First-principles data

## CsBaAu₃H₆ [R3]
HSE results
calculated smallest direct band-gap energy Eg,dir: 3.43 eV
calculated electronic band gap Eg with SOC included: 3.16 eV
calculated spin-orbit-corrected direct band-gap energy: 3.19 eV

## NaCl-type CaSe, electrons
HSE06 with spin–orbit coupling results
Seebeck coefficient α for a doping density of 1e+18/cm³ at 900 K: -630 uV/K
Seebeck coefficient α for a doping density of 1e+19/cm³ at 900 K: -432 uV/K
Seebeck coefficient α for a doping density of 1e+20/cm³ at 900 K: -240 uV/K
Seebeck coefficient α for a doping density of 1e+21/cm³ at 900 K: -84 uV/K